Zr$_{2}$Mn$_{4}$P$_{3}$ (space group No. 189) | r2SCAN | total magnetic moment per formula unit: 0.00 μB
PbCu$_{2}$O$_{2}$ (space group No. 15) | r2SCAN | total magnetic moment per formula unit: 0.00 μB
TiNbTe$_{4}$ (space group No. 10) | r2SCAN+D4 | total magnetic moment per formula unit: 0.00 μB
kesterite Cu$_{2}$ZnSiSe$_{4}$ | r2SCAN+rVV10 | total magnetic moment per formula unit: 0.00 μB
Sc$_{2}$Co$_{3}$Cu$_{2}$Au$_{2}$ (space group No. 42) | BEEF-vdW (remark: another spin order may be lower) | total magnetic moment per formula unit: 3.18 μB
Li$_{2}$ZnO$_{2}$ (space group No. 33) | r2SCAN | total magnetic moment per formula unit: 0.00 μB
ThIr$_{2}$Si$_{2}$ (space group No. 139) | r2SCAN | total magnetic moment per formula unit: 0.00 μB
BaAgBiSe$_{3}$ (space group No. 11) | r2SCAN+rVV10 | total magnetic moment per formula unit: 0.00 μB
ScW$_{3}$Re$_{2}$B$_{4}$ (space group No. 47) | r2SCAN | total magnetic moment per formula unit: 0.00 μB
Li$_{2}$Mn$_{2}$Al$_{3}$ (space group No. 139) | r2SCAN | total magnetic moment per formula unit: 0.00 μB
Sr$_{2}$ScMoO$_{6}$ (space group No. 14) | r2SCAN+U | total magnetic moment per formula unit: 1.0 μB
LiMgPt$_{2}$ (space group No. 225) | PBEsol | total magnetic moment per formula unit: 0.00 μB
CuCoF$_{6}$ (space group No. 149) | HSE06 | total magnetic moment per formula unit: 2.0 μB
FeO2 (space group P-1) | r2SCAN | total magnetic moment per formula unit: 0.00 μB
NbMn$_{3}$Te$_{4}$ (space group No. 215) | PBEsol (remark: another spin order may be lower) | total magnetic moment per formula unit: 11.85 μB
Cs$_{2}$AlBS$_{4}$ (space group No. 2) | r2SCAN+rVV10 | total magnetic moment per formula unit: 0.00 μB
V$_{2}$SiO$_{4}$ (space group No. 74) | r2SCAN+U | total magnetic moment per formula unit: 0.00 μB
LiCrGe$_{2}$O$_{6}$ pyroxene | rVV10 (remark: in its own antiferromagnetic order) | total magnetic moment per formula unit: 0.00 μB
AuBe5-type HfNi$_{5}$ | OFR2 | total magnetic moment per formula unit: 0.00 μB
CuScTe$_{2}$ (space group No. 156) | r2SCAN | total magnetic moment per formula unit: 0.00 μB
Li$_{2}$CoAl$_{3}$ (space group No. 164) | r2SCAN | total magnetic moment per formula unit: 0.00 μB
CuMg$_{2}$GaSe$_{4}$ (space group No. 121) | r2SCAN | total magnetic moment per formula unit: 0.00 μB
cubic CaVO3 (space group Pm-3m) | HSE06 (remark: another spin order may be lower) | total magnetic moment per formula unit: 1.0 μB
HoAl$_{2}$Si$_{2}$ (space group No. 164) | r2SCAN (remark: 4f moments left out) | total magnetic moment per formula unit: 0.00 μB